{"compound": "Fe6GaB2", "space_group": "Immm", "method": "DFT-r2SCAN", "worst-axis ρ0λ [×10⁻¹⁶ Ω m²]": 20.7, "current spin polarization [%]": 60}
{"compound": "Rh4TiMg2Ge", "space_group": "#123", "method": "DFT-r2SCAN", "worst-axis ρ0λ [×10⁻¹⁶ Ω m²]": 26.3}
{"compound": "Sn2Co2YLaC", "space_group": "#8", "method": "DFT-r2SCAN", "worst-axis ρ0λ [×10⁻¹⁶ Ω m²]": 25.7}
{"compound": "Ru2Si", "space_group": "#8", "method": "DFT-r2SCAN", "worst-axis ρ0λ [×10⁻¹⁶ Ω m²]": 27.8}